Simulation summary

Task: estimate the r2SCAN+rVV10 with HSE06 band edges result for Pnma LaAsTe(100) on Cmc21 Bi2GeO5(110).
Answer: ΔEv (LaAsTe relative to Bi2GeO5) 2.89 eV

Task: estimate the r2SCAN meta-GGA result for orthorhombic Ba3Zn2(BO3)3F (space group Pnma, no. 62).
Answer: Bader partial charge averaged over Ba sites 1.66 e, Bader partial charge averaged over Zn sites 1.33 e, Bader partial charge averaged over B sites 2.40 e, Bader partial charge averaged over O sites -1.55 e and Bader partial charge averaged over F sites -0.86 e